Simulation summary

| Crystal | Symmetry | System | Method | Calculated band gap [eV] | measured |
|---|---|---|---|---|---|
| Ag2Bi3LiS6 | C2/m | - | r2SCAN meta-GGA | 0.9 | - |
| Au6HgInMg4 | P2/m | - | HSE06 hybrid DFT | 0.0 | - |
| Zn2MnWS6 | P1 | - | r2SCAN+rVV10 | 0.1 | - |
| Co2Sn3 | P63/mmc | - | r2SCAN meta-GGA | 0.0 | - |
| LaH3 | Fm-3m | - | HSE06 hybrid DFT | 0.3 | optical gap = 1.87 eV |
| AlNaNbO12P3 | R3c | - | HSE06 hybrid DFT | 4.3 | - |
| Li2RaSiS4 | I-42m | - | r2SCAN+D4 | 3.2 | - |
| AuNb3 | P4/mmm | - | TPSS | 0.0 | AuNb3 (phase not stated): band gap = 0 eV (a metal, no gap) |
| Cs2ZrO3 (cesium zirconate) | Cmce | - | r2SCAN+rVV10 | 4.2 | - |
| Ge2MoRu | P21 | - | EV93 | 0.0 | - |
| In2O6Sr3 | I4/mmm | - | HSE06 hybrid DFT | 2.2 | - |
| AlN (aluminum nitride) | - | shear strain of +1.12% between the [11-20] and [1-100] directions | HSE06 hybrid DFT | 5.6 | unstrained AlN (hexagonal, P63mc): band gap = 5.9 eV (293 K) |
| Au3SbSe4 | I-42m | - | HSE06 hybrid DFT | 0.0 | - |
| AgMn3Ni12 | P4/mmm | - | r2SCAN meta-GGA | 0.0 | - |
| LaO3Y | R32 | - | DFT (PBEsol) | 3.8 | - |
| AtLi4N | Pbcm | - | r2SCAN meta-GGA | 1.9 | - |